Simulation summary

[DFT-r2SCAN] Al2Au2PdNiTi2 (P-4m2): resistivity times mean free path along worst axis = 12.7 ×10⁻¹⁶ Ω m²
[r²SCAN + spin-orbit coupling] ErKO2 (R-3m), electrons in the conduction band: Seebeck coefficient at 300 K (doping 1e+18 per cm³) = -543 μV/K, Seebeck coefficient at 300 K (doping 1e+19 per cm³) = -346 μV/K, Seebeck coefficient at 300 K (doping 1e+20 per cm³) = -162 μV/K, Seebeck coefficient at 300 K (doping 1e+21 per cm³) = -47 μV/K
[DFT-r2SCAN] PdCo3Mn4 (P4/mmm): volume = 12.4 Å³/atom
[Stillinger-Weber (force field)] Zn4SeS2Te (Cm), +3.6% uniaxial strain along [100]: lowest optical phonon at the zone centre (negative if imaginary) = 82.96 cm⁻¹
[DFT-r2SCAN] 4H-SiC, carbon-fluorine pair (C_i–F_i) (remark: the host may rearrange around C_i–F_i(+3)): binding energy (positive if they attract) (C_i(+2) + F_i(+1) → C_i–F_i(+3)) = 1.50 eV
[r²SCAN+rVV10] Ag(100) (Fm-3m)/BaTiO3(100) (P4mm) interface (remark: this method failed a lab check: work of separation): work of separation = 1.14 J/m²
[DFT-PBEsol] Zr4Pd2O (Fd-3m): magnetic moment = 0.00 μB/atom
[DFT-r2SCAN] TmLaO3(100) surface (Pnma): surface energy = 1.18 J/m2
[r²SCAN+U] Rh2MnTeO8 (P2/m) (remark: has imaginary modes; without LO-TO splitting): highest zone-center phonon = 731 cm-1
[DFT-HSE06] Ni3Sn4 (C2/m), +3.6% shear strain between [010] and [100]: lowest optical phonon at the zone centre (negative if imaginary) = 98.36 cm⁻¹
[PET-MAD-S 1.6+D3(BJ) (machine-learned potential)] pyrite-type PbO2 (Pa-3), +1.5% shear strain between [110] and [001]: lowest optical phonon at the zone centre (negative if imaginary) = 33.27 cm⁻¹
[HSE06 + spin-orbit coupling] rock-salt SnSe, valence-band holes: highest power factor over relaxation time (with a coefficient of at least 100 microvolt per K, 300 K) = 17 ×10¹⁰ W/(m K² s), highest power factor over relaxation time (with a coefficient of at least 100 microvolt per K, 600 K) = 46 ×10¹⁰ W/(m K² s)